DFT results

DFT (PBEsol) run on Ag-In-Bi compound Ag₄InBi (F4̄3m) finished: volume of the conventional unit cell = 483.0 Å³, number of formula units Z = 4
r²SCAN+rVV10 run on rubidium beryllium antimonide RbBeSb (C2/m) finished: volume of the conventional unit cell = 371.0 Å³, number of atoms in the cell = 12
r²SCAN+rVV10 run on rubidium palladium sulfide Rb₂Pd₃S₄ (Fddd) finished: volume of the conventional unit cell (Z = 8) = 1731 Å³, volume per atom = 24.04 Å³
HSE06 hybrid DFT run on HgAsSb (P3m1) finished: volume of the conventional unit cell = 79.22 Å³, number of atoms in the cell = 3, volume per atom = 26.41 Å³
r²SCAN+U run on F₈H₂Mn₃ (C2/m) finished: volume of the conventional unit cell = 310.2 Å³, number of atoms in the cell = 26, volume per atom = 11.93 Å³
r2SCAN meta-GGA run on Mg-Ga compound Mg₁₅Ga (P6̄m2) finished: volume of the conventional unit cell (16 atoms) = 352.0 Å³
r2SCAN meta-GGA run on AlB2-type BaGa₂ finished: volume of the conventional unit cell = 86.62 Å³, number of atoms in the cell = 3
r2SCAN meta-GGA run on O₄SiSn (Cmmm) finished: volume of the conventional unit cell = 118.6 Å³, number of formula units Z = 2
DFT (PBEsol) run on Mo-Ta-Co-Cu compound MoTa₃Co₇Cu (P3m1) finished: volume of the conventional unit cell = 146.0 Å³, number of atoms in the cell = 12
BEEF-vdW run on hafnium titanium molybdenum silicide HfTi₄MoSi₄ (P4/m) finished: volume of the conventional unit cell = 154.2 Å³, number of atoms in the cell = 10
r2SCAN meta-GGA run on zirconium nitride Zr₄N₅ (C2/m) finished: volume of the conventional unit cell (Z = 2) = 237.8 Å³, volume per atom = 13.21 Å³
DFT (PBE) run on Ge₅Si₃ (P4̄3m) finished: volume of the conventional unit cell = 178.8 Å³, number of atoms in the cell = 8
r²SCAN+rVV10 run on InSiTe₃ (P6₃/mcm) finished: volume of the conventional unit cell = 691.6 Å³, number of formula units Z = 4
r²SCAN+rVV10 run on yttrium gold telluride YAuTe₂ (Cc) finished: volume of the conventional unit cell = 482.2 Å³, number of atoms in the cell = 16
PET-OMAD-S (machine-learned potential) run on Al₂As₂GaP (Cm) finished: volume of the conventional unit cell = 263.6 Å³, number of atoms in the cell = 12
r2SCAN meta-GGA run on rhenium ruthenium osmium boride ReRuOsB₆ (P3̄m1) finished: volume of the conventional unit cell (Z = 2) = 161.6 Å³